{"formula": "cubic barium oxide (BaO)", "sg": "F-43m", "xc": "r2SCAN, quasi-harmonic to first order, at constant pressure, with the electrons' part, if any", "constant-pressure heat capacity C_p at 300 K computed with the r2SCAN functional [J/(mol K)]": 45.8, "measured": "BaO (Fm-3m): heat capacity 47.8 J/(mol K) (298 K)"}
{"formula": "rhombohedral potassium hexahydroxoplumbate(IV) (K2Pb(OH)6)", "sg": "R-3", "xc": "r2SCAN+rVV10, quasi-harmonic to first order, at constant pressure, with the electrons' part, if any", "constant-pressure heat capacity C_p at 300 K computed with the r2SCAN functional [J/(mol K)]": 232}
{"formula": "tetragonal zirconium silicon sulfide (ZrSiS)", "sg": "P4/nmm", "xc": "r2SCAN, quasi-harmonic to first order, at constant pressure, with the electrons' part, if any", "constant-pressure heat capacity C_p at 300 K computed with the r2SCAN functional [J/(mol K)]": 66.9}
{"formula": "hexagonal GaTi3N2", "sg": "P6_3/mmc", "xc": "r2SCAN, quasi-harmonic to first order, at constant pressure, with the electrons' part, if any", "constant-pressure heat capacity C_p at 300 K computed with the r2SCAN functional [J/(mol K)]": 121.8}
{"formula": "cubic La3Au3As4", "sg": "I-43d", "xc": "r2SCAN, quasi-harmonic to first order, at constant pressure, with the electrons' part, if any", "constant-pressure heat capacity C_p at 300 K computed with the r2SCAN functional [J/(mol K)]": 251}
{"formula": "hexagonal Sc2SbTe", "sg": "P6_3/mmc", "xc": "r2SCAN+rVV10, quasi-harmonic to first order, at constant pressure, with the electrons' part, if any", "constant-pressure heat capacity C_p at 300 K computed with the r2SCAN functional [J/(mol K)]": 98.0}
{"formula": "cubic tricopper arsenide (Cu3As)", "sg": "I-43d", "xc": "r2SCAN, quasi-harmonic to first order, at constant pressure, with the electrons' part, if any", "constant-pressure heat capacity C_p at 300 K computed with the r2SCAN functional [J/(mol K)]": 99.2, "measured": "heat capacity 102 J/(mol K) (domeykite)"}
{"formula": "rhombohedral ordered Mg0.5Zn0.5Te0.5Se0.5", "sg": "R3m", "xc": "r2SCAN, quasi-harmonic to first order, at constant pressure, with the electrons' part, if any", "constant-pressure heat capacity C_p at 300 K computed with the r2SCAN functional [J/(mol K)]": 47.4}
{"formula": "rhombohedral GdNi3", "sg": "R-3m", "xc": "r2SCAN, quasi-harmonic to first order, at constant pressure, with the electrons' part, if any", "constant-pressure heat capacity C_p at 300 K computed with the r2SCAN functional [J/(mol K)]": 98.0}
{"formula": "trigonal LiBiSe2", "sg": "P-3m1", "xc": "r2SCAN+rVV10, quasi-harmonic to first order, at constant pressure, with the electrons' part, if any", "constant-pressure heat capacity C_p at 300 K computed with the r2SCAN functional [J/(mol K)]": 101.6}
{"formula": "tetragonal GdNiIn5", "sg": "P4/mmm", "xc": "r2SCAN, quasi-harmonic to first order, at constant pressure, with the electrons' part, if any", "constant-pressure heat capacity C_p at 300 K computed with the r2SCAN functional [J/(mol K)]": 177.1}
{"formula": "orthorhombic Lu2ZrO5", "sg": "Cmc2_1", "xc": "r2SCAN, quasi-harmonic to first order, at constant pressure, with the electrons' part, if any", "constant-pressure heat capacity C_p at 300 K computed with the r2SCAN functional [J/(mol K)]": 158.4}
{"formula": "trigonal Zn4Ta2O9", "sg": "P-3c1", "xc": "r2SCAN, quasi-harmonic to first order, at constant pressure, with the electrons' part, if any", "constant-pressure heat capacity C_p at 300 K computed with the r2SCAN functional [J/(mol K)]": 300}
{"formula": "spinel nickel germanate (Ni2GeO4)", "xc": "r2SCAN, quasi-harmonic to first order, at constant pressure, with the electrons' part, if any", "constant-pressure heat capacity C_p at 300 K computed with the r2SCAN functional [J/(mol K)]": 131.6}